Simulation summary

At the r2SCAN meta-GGA level, RbCuAl(PO4)2 [P21/c] shows a unit cell volume of 659.4 Å³ and a number of atoms in the cell of 52.

According to r2SCAN meta-GGA, Co$_{12}$Pd$_4$N$_3$ [P4/mmm, tetragonal] has a conventional cell volume (19 atoms) of 210.7 Å³ and a volume per atom of 11.09 Å³.

According to r2SCAN meta-GGA, Sr$_3$Ga$_2$As$_4$ [C2/c, monoclinic] has a unit cell volume (Z = 4) of 974.5 Å³ and a volume per atom of 27.07 Å³.

According to CAM-B3LYP, SnZrI$_6$ [R$\bar{3}$, rhombohedral] has a volume of the unit cell (hexagonal axes) of 1045 Å³ and a number of atoms in the cell of 24.

According to r²SCAN+rVV10, K$_2$Sn$_2$O$_3$ [P4$_1$2$_1$2, tetragonal] has a unit-cell volume of 575.7 Å³, a number of formula units Z of 4 and a volume per atom of 20.56 Å³.

According to r2SCAN meta-GGA, HfZrMo2N4 [R3m] has a unit cell volume (hexagonal axes) of 264.1 Å³, a number of atoms in the cell of 24 and a volume per atom of 11.00 Å³.

According to r2SCAN meta-GGA, TiNb$_{12}$In$_3$ [Pmmm, orthorhombic] has a unit cell volume (Z = 1) of 296.2 Å³.

According to DFT (PBEsol), La$_2$NiGaSi$_2$ [Imm2, orthorhombic] has a cell volume V of 249.7 Å³ and a number of formula units Z of 2.

At the DFT (PBEsol) level, InLaGa [P$\bar{6}$2m, hexagonal] shows a conventional cell volume (Z = 3) of 223.6 Å³.

At the r²SCAN+rVV10 level, KGaS$_2$ [I$\bar{4}$2d, tetragonal] shows a conventional cell volume (Z = 4) of 392.6 Å³ and a volume per atom of 24.54 Å³.

According to r2SCAN meta-GGA, Mo$_3$Se$_3$I [R$\bar{3}$, rhombohedral] has a unit cell volume (hexagonal axes, 42 atoms) of 979.9 Å³.

At the r2SCAN meta-GGA level, GeV$_{16}$Si$_7$O$_{56}$ [R$\bar{3}$, rhombohedral] shows a cell volume V (hexagonal axes, 240 atoms) of 3262 Å³ and a volume per atom of 13.59 Å³.